formula	space group	experimental value	theory	result
SrCu$_4$Ag	F$\bar{4}$3m	-	r²SCAN	CIELAB lightness L* 80; CIELAB a* 1; yellowness (b*) 0.00; CIELAB chroma C* 1
α-Bi$_2$Te$_3$	-	density 7.8587 g/cm³, cohesive energy 2.34 eV per atom (heats of formation)	r²SCAN	D$_{calc}$ 7.28 g cm⁻³; E$_{hull}$ (compound itself excluded from the hull) -64 meV/atom; cohesive energy (E$_{coh}$) 2.55 eV per atom